Calculated properties

1. MoNbW8 in #160: r2SCAN density 17.16 g/cm³
2. C5OsSc4 in #47: r2SCAN volume 12 Å³/atom
3. manganese dioxide in #141, element: Li: r²SCAN+U mean voltage of filling it with Li 3.48 V, capacity on filling it with Li 148 mAh/g
4. cuprite cuprous oxide, +0.5% biaxial strain in the (001) plane: PBEsol lowest optical phonon at the zone centre (negative if imaginary) 64.33 cm⁻¹
5. Ba4Fe3O9 in #8: r2SCAN volume 15 Å³/atom
6. Cl5K2NOs in #62: DD-r²SCANH with spin-orbit coupling excess of the least direct gap over the band gap by DD-r2SCANH 0.00 eV
7. HfPdSi in F-43m: r2SCAN (remark: without LO-TO splitting) highest zone-center phonon 269 cm-1
8. L12 Pt3Sc in #221: WC (remark: doubtful) mean Fermi velocity 3.966 10⁵ m/s
9. MgAlCH in #156: r2SCAN density 2.35 g/cm³, energy above competing phases 78 meV/atom, cohesive energy 3.95 eV/atom
10. PtSSi in #29, temperature: 300: Boltzmann equation in PET-MAD, on a structure that the potential relaxed and DFT didn't share of the lattice thermal conductivity that is tunnelling between modes at 300 K by the Boltzmann equation in a learned potential 0.0 %, share of the heat-carrying phonons' scattering that is by four-phonon collisions at 300 K by the Boltzmann equation in a learned potential 4 %, free path beyond which half of the heat is carried at 300 K by the Boltzmann equation in a learned potential 184.6 nm
11. Al2Ga in #166: a learned potential, harmonic, on a structure that the potential relaxed and DFT didn't lowest optical phonon at Γ (negative if imaginary) by a learned potential 34 cm⁻¹, highest phonon at Γ without the LO shift by a learned potential 311 cm⁻¹, lowest phonon among the waves that double the cell (negative if imaginary) by a learned potential 22 cm⁻¹, most imaginary phonon (negative, or 0 if there is none) by a learned potential 0 cm⁻¹, top of the phonon spectrum by a learned potential 311 cm⁻¹, mean phonon frequency by a learned potential 171 cm⁻¹
12. Ga2Al2SbPAs2 in Fmm2, neutral P vacancy, 32-atom cell: LDA calculated gap between filled and empty levels 0.000 eV
13. Na2OSe in #187: BLYP calculated band gap 0.2 eV
14. NaTi2N3 in I4/mmm: r2SCAN formation energy -1.5 eV/atom
15. MoReS4 in Pm, sheet, 2 layers: rev-vdW-DF2 cleavage energy 0.4 J/m2
16. LaCeOs4B4 in F222: PBE density 11.79 g/cm³, energy above competing phases 0 meV/atom, cohesive energy 7.18 eV/atom, states at Fermi level 0.43 per eV per atom